DFT results

r2SCAN+rVV10 run on cesium scandium protactinium selenide (Cs₃Sc₃PaSe₈) (#166) finished: formation enthalpy = -1.83 eV per atom
DFT-r2SCAN run on sodium gold barium selenide (NaAuBaSe₂) (#13) finished: formation enthalpy = -1.40 eV per atom
DFT-HSE06 run on GaTaO3 (R3m) finished: formation enthalpy = -2.16 eV per atom
DFT-PBEsol run on zirconium titanium silicide (ZrTiSi) (#189) finished: formation enthalpy = -0.86 eV per atom
WC run on titanium niobium molybdenum carbide (Ti₂Nb₃MoC₄) (#156) (remark: doubtful: it includes the strain energy of another functional's geometry) finished: formation enthalpy = -0.42 eV per atom
DFT-r2SCAN run on Nd₂Mn₃Sb₄S₁₂ (#2) finished: formation enthalpy = -1.03 eV per atom
DFT-r2SCAN run on U₄FeGa₁₂ intermetallic (#229) finished: formation enthalpy = -0.39 eV per atom
DFT-r2SCAN run on strontium calcium iridium oxide (SrCaIrO₆) (#163) finished: formation enthalpy = -1.70 eV per atom
DFT-r2SCAN run on YbAuIn₂ intermetallic (#63) finished: formation enthalpy = -0.63 eV per atom
DFT-PBEsol run on ruthenium nickel silicide (RuNi₃Si₂) (#26) finished: formation enthalpy = -0.61 eV per atom
PET-OMAD-S (machine-learned potential) run on Zn2PN3 (Cmc21) finished: formation enthalpy = -0.52 eV per atom
DFT (LDA) run on Nb₂Ni₃Al intermetallic (#194) (remark: doubtful: it includes the strain energy of another functional's geometry) finished: formation enthalpy = -0.37 eV per atom
DFT-r2SCAN run on strontium tantalum phosphide (Sr₂TaP₂) (#12) finished: formation enthalpy = -0.91 eV per atom
r2SCAN+rVV10 run on La₂SiN₂S₂ (#2) finished: formation enthalpy = -1.93 eV per atom
DFT-r2SCAN run on weberite-type Ag₂Te₂O₇ finished: formation enthalpy = -0.77 eV per atom
DFT-r2SCAN run on TiV₂Co intermetallic (#71) finished: formation enthalpy = -0.13 eV per atom
r2SCAN+U run on MgTi3V5O16 (P1) finished: formation enthalpy = -2.77 eV per atom
TM run on ordered WOI₀.₅Br₁.₅ (#1) (remark: doubtful: it includes the strain energy of another functional's geometry) finished: formation enthalpy = -1.09 eV per atom
DFT-PBEsol run on barium palladium ruthenium silicide (BaPdRuSi₂) (#119) finished: formation enthalpy = -0.68 eV per atom
DFT-HSE06 run on Sn₃PtS₇Te (#160) finished: formation enthalpy = -0.36 eV per atom
rev-vdW-DF2 run on ordered PbSn₂Se₂.₅Te₀.₅ (#156) (remark: doubtful: it includes the strain energy of another functional's geometry) finished: formation enthalpy = -0.47 eV per atom
r2SCAN+rVV10 run on K2AlCl4F (P4/mmm) finished: formation enthalpy = -2.44 eV per atom
DFT-r2SCAN run on lead palladium titanium oxide (PbPd₂TiO₅) (#65) finished: formation enthalpy = -1.62 eV per atom
PET-OMat-S (machine-learned potential) run on sodium strontium lead chloride (Na₂SrPbCl₆) (#146) finished: formation enthalpy = -1.98 eV per atom